First-principles data

Compound	Symmetry	System	Method	Remark	Result
monoclinic HfTi₂Ni₃PdAs₄	Pm	-	r2SCAN meta-GGA	-	intraband plasma frequency 0.98 eV; root-mean-square Fermi velocity 2.09 ×10⁵ m/s; λ × ρ_0 113 ×10⁻¹⁶ Ω m²; lowest Drude plasma frequency 0.80 eV; largest principal plasma frequency 1.09 eV; figure of merit ρλ along the optimal transport axis 84.8 ×10⁻¹⁶ Ω m²
tetragonal CaPt₂B₂C	I4/mmm	lattice fixed to that of SrPt₂B₂C	r2SCAN meta-GGA	-	ab-plane electron-phonon resistivity at 300 K 24.08 μΩ-cm; 300 K lattice-scattering resistivity along c 22.63 μΩ-cm; electron-phonon coupling constant λ 0.295; electronic mean free path ℓ at 300 K 14.86 nm
Sc4RuAg	P4/mmm	neutral Ag vacancy, 24-atom cell, from the pure elements	HSE06 hybrid DFT	doubtful: it includes the strain energy of another functional's geometry	formation enthalpy 1.56 eV
crystalline Nb₃VN₄ gate on ZrO₂, with 2 O/nm² at the interface	-	-	r2SCAN with HSE06 band edges	a learned potential made the glass; doubtful	hole Schottky barrier 3.762 eV
tetragonal LiSc₂O₃	I4/mmm	spin-orbit: if heavy	anisotropic Eliashberg theory in r2SCAN	-	r2SCAN superconducting critical temperature from the anisotropic Eliashberg equations with any spin–orbit coupling (SOC) correction applied 1.9 K
monoclinic La₄IrPt	C2/m	-	r2SCAN meta-GGA	-	ρ × λ (worst axis) 30.0 ×10⁻¹⁶ Ω m²
TiFe3Ni12	P4/mmm	-	r2SCAN meta-GGA	-	Ti-3d N(E_F) per eV per Ti atom 0.33; Fe-3d N(E_F) per eV per Fe atom 0.23; Ni-3d N(E_F) per eV per Ni atom 0.62
monoclinic CH₃NH₃SnCl₃	Pm	-	r2SCAN+rVV10	-	splitting of the top two valence bands 2.08 eV
monoclinic YTi(PO₄)₂	C2	-	r2SCAN+U	-	spontaneous electric polarisation (P_s) 14.8 μC/cm2; switching energy barrier ΔE (upper limit) 2.5 meV atom⁻¹
monoclinic ZrTeO₅	C2/c	T = 600 K	r2SCAN meta-GGA	-	κ_ph ∥ a 9.8 W/m-K; κ_ph ∥ b 5.4 W/m-K; phonon thermal conductivity parallel to c 5.3 W/m-K
Ti7MoN8	Fm-3m	(110) surface, ending in half a plane of Ti4N4 over Ti3MoN4	r2SCAN meta-GGA	-	work function 3.60 eV
monoclinic Rb₃LiU₂Se₆	C2/m	-	r2SCAN+rVV10	-	average QTAIM charge of Rb 0.79 e; average QTAIM charge of Li 0.92 e; average QTAIM charge of U 1.98 e; average QTAIM charge of Se -1.21 e